hexagonal GaInSe₂ (space group P6₃mc, no. 186) | PBE+D3(BJ) | unit cell volume 215.3 Å³ | number of atoms in the cell 8
monoclinic MoNi (space group P2₁/m, no. 11) | r²SCAN | unit-cell volume (4 atoms) 51.52 Å³ | volume per atom 12.88 Å³
orthorhombic Ag₄AuRh (space group Pmmm, no. 47) | SevenNet-0 (machine-learned potential) | volume of the conventional unit cell 105.0 Å³ | number of formula units Z 1 | volume per atom 17.50 Å³
GaTaN2 (space group R3m) | HSE06 | unit-cell volume (hexagonal axes) 131.5 Å³ | number of atoms in the cell 12
orthorhombic NiPt₃Ta₆ (space group Amm2, no. 38) | r²SCAN | unit-cell volume 330.4 Å³ | number of formula units Z 2 | volume per atom 16.52 Å³
tetragonal HgPb₄Pt (space group I422, no. 97) | PBE | conventional cell volume 325.8 Å³ | number of formula units Z 2 | volume per atom 27.15 Å³
GePbCSn (space group P-4m2) | PET-OMat-S (machine-learned potential) | cell volume 192.9 Å³ | number of formula units Z 2
tetragonal InSnTe₂ (space group P4/mmm, no. 123) | mBEEF | volume of the conventional unit cell (Z = 1) 122.9 Å³
monoclinic InO₃Ta (space group C2/m, no. 12) | PBEsol | volume of the conventional unit cell 651.9 Å³ | number of atoms in the cell 40
MnTi2Br6 (space group P-31m) | r2SCAN+U+rVV10 | cell volume 244.2 Å³ | number of atoms in the cell 9
rhombohedral CSi₃ (space group R3m, no. 160) | PBEsol | volume of the conventional unit cell (hexagonal axes) 341.8 Å³ | number of atoms in the cell 24
orthorhombic Al₂Si₂Sr₃ (space group Immm, no. 71) | PET-OMat-S (machine-learned potential) | unit cell volume (Z = 2) 393.3 Å³
tetragonal GaPtV₂ (space group P4/mmm, no. 123) | MACE-MPA-0 (machine-learned potential) | volume of the conventional unit cell (4 atoms) 55.62 Å³
orthorhombic AsGaInSb (space group Pmm2, no. 25) | r²SCAN | conventional cell volume 343.8 Å³ | number of atoms in the cell 12 | volume per atom 28.65 Å³
orthorhombic CW₉ (space group Pmn2₁, no. 31) | r²SCAN | unit cell volume (80 atoms) 1193 Å³
tetragonal Ag₅AsY (space group P4/mmm, no. 123) | PBEsol | cell volume (7 atoms) 138.1 Å³
GePb3C3Sn (space group Pmm2) | rSCAN | volume of the unit cell 167.1 Å³ | number of formula units Z 1
monoclinic CoSe₃V (space group P2₁/m, no. 11) | optPBE-vdW | cell volume 180.3 Å³ | number of atoms in the cell 10 | volume per atom 18.03 Å³
hexagonal AlLa₃Se₇Zn (space group P6₃, no. 173) | r2SCAN+rVV10 | unit cell volume 621.6 Å³ | number of atoms in the cell 24
WO3 (space group Im-3) | PBEsol | cell volume V 110.5 Å³ | number of atoms in the cell 8 | volume per atom 13.81 Å³
cubic IrMgRhSc (space group F4̄3m, no. 216) | HSE06 | conventional cell volume 249.3 Å³ | number of formula units Z 4
tetragonal Co₂Ni₉Pt (space group P4/mmm, no. 123) | PBE | cell volume (12 atoms) 136.0 Å³
MgCdO2 (space group P4/mmm) | PBEsol | volume of the conventional unit cell (4 atoms) 46.36 Å³
tetragonal InIr₂Ta (space group I4/mmm, no. 139) | PBEsol | volume of the conventional unit cell (8 atoms) 127.9 Å³ | volume per atom 15.98 Å³